First-principles data

Q: What does r2SCAN+rVV10 give for AgBi₂Ni (P3̄m1, #164)?
A: The volume is 22.2 Å³ per atom.